At the r²SCAN+rVV10 level, Cr2AlC (0001) on V6Si5 (110) shows a work of separation of 5.22 J/m², a shortest distance across of 2.33 Å and a contact potential of -0.22 eV.

According to r²SCAN+U, NiPtIrO6 [P-31c] (temperature: 300 K) has a median free path (heat carriers) of 46 nm, a median speed (heat carriers) of 2.5 km/s and a median lifetime (heat carriers) of 17 ps.

According to r²SCAN+U, Fe32O35 [P1] has a bulk modulus of 159 GPa.

At the HSE level, Ba2AgNi3F12 [C2/m] shows a calculated least direct gap of 1.94 eV.